Simulation summary

r2SCAN meta-GGA gives ScIrAl2 (Cmcm) (remark: metallic, and in good metals electrons carry most of the heat) a ratio of bulk modulus to shear modulus of 2.36, a longitudinal speed of sound of 5.22 km/s, a transverse sound velocity of 2.72 km/s, a Debye velocity of 3.04 km/s, a characteristic Debye temperature Θ of 351 K and a minimum lattice thermal conductivity of 0.89 W/m·K. HSE06 hybrid DFT gives Ca2ZnPtN (P4/mmm) a compression modulus of 75 GPa. r²SCAN+rVV10 predicts that Tl3SeAt (R-3m) has an energy above the hull (EAH) of 37 meV atom⁻¹, a ρ of 8.42 g/cm^3 and a formation energy E_f calculated with spin–orbit coupling (SOC) of -0.375 eV per atom. r²SCAN+rVV10 gives the NiSi2(111) (Fm-3m)/Lu(10-11) (P6_3/mmc) interface an ideal work of separation (W_sep) of 3.44 J/m2, a minimum distance across the interface d_min of 2.62 angstrom and a contact potential difference (CPD) of 1.26 eV. r2SCAN meta-GGA gives the inner-shell 3d electrons of Ag atoms in ordered AgGa0.5Al0.5O2 (P-3m1) (reference: silver, in space group 225) a binding energy below the valence band edge of 367.57 eV, a chemical shift of the core level of -0.73 eV, an initial-state core-level shift of -1.49 eV and a final-state part of the XPS binding energy shift of 0.76 eV. r2SCAN meta-GGA gives ScNb4C4 (I4/m) an interband contribution to ε2 at 3 eV of 11 and an interband contribution to ε2 at 5 eV of 9.5. HSE06 hybrid DFT gives oxygen substituting for nitrogen neighboring a silicon-on-nitrogen antisite in beta-Si3N4 a pair binding energy (EF at the VBM, energy cost of separating the pair) of -0.90 eV and a pair binding energy (EF at midgap, energy cost of separating the pair) of 0.04 eV. r2SCAN meta-GGA gives Al2MoO6 (P-31m) a computed energy band gap of 1.96 eV. r²SCAN+U+rVV10 gives K3Na3VCl8 (R-3m) an energy above the hull (EAH) of 38 meV atom⁻¹ and a ρ of 2.19 g/cm^3. r²SCAN with spin–orbit coupling gives holes in Ga2TeS2 (I41md) a S at carrier concentration 1e+18 cm⁻³ and T = 900 K of 791 uV/K, a S at carrier concentration 1e+19 cm⁻³ and T = 900 K of 592 uV/K, a S at carrier concentration 1e+20 cm⁻³ and T = 900 K of 395 uV/K and a S at carrier concentration 1e+21 cm⁻³ and T = 900 K of 201 uV/K. r2SCAN meta-GGA predicts that NiGe6 (R-3m) has a total magnetic moment per atom of 0.00 μ_B/atom. r²SCAN+rVV10 gives an excess electron self-trapped as a small polaron in W2MoSe6 (P-6m2) (remark: no self-trapped carrier was found) an EST of 0.00 eV. r²SCAN+rVV10 predicts that CsLuHgTe3 (Cmcm) has a barycentre of the filled part of the Hg 5d band referenced to the valence band edge Ev of -7.24 eV, a per-atom electron population of the occupied Te(5s) states of 1.8, a barycentre of the filled part of the Te 5s band referenced to the valence band edge Ev of -10.88 eV, a per-atom electron population of the occupied Te(5p) states of 4.8 and a barycentre of the filled part of the Te 5p band referenced to the valence band edge Ev of -2.10 eV. r²SCAN with HSE06 band edges predicts that nitrogen substituting for oxygen in LaTa3O9 (Pnma) (site 8d at 0.03 0.03 0.16) has a ZPL energy for electron capture by the 0 charge state of 2.89 eV, a reorganization energy for electron capture by the q = 0 defect of 1.17 eV, an average phonon energy for electron capture in charge state 0 of 56 meV, a lower bound on the Huang–Rhys factor S for electron capture in charge state 0 of 20.9, a configuration-coordinate crossing-point barrier for electron capture by the 0 charge state of 0.63 eV and an emission maximum assuming radiative electron capture by a center of charge 0 of 1.72 eV. HSE06 hybrid DFT predicts that LaNi2AsN (Cmcm) has a volume of 14.4 Å^3/atom. DFT (PBEsol) predicts that KIBr2 (P6_3/mmc) has a C44 of 0.16 GPa.